DFT results

P63/mmc BN(0001) on a Fm-3m NbN(100) substrate
functional: r2SCAN+rVV10
remark: this method missed its lab check
electronic permittivity of the film along the normal: 2.74

R3c LiTaO3(11-20) on Fm-3m Ni(100)
functional: r2SCAN+rVV10
remark: this method missed its lab check
electronic permittivity of the film along the normal: 4.68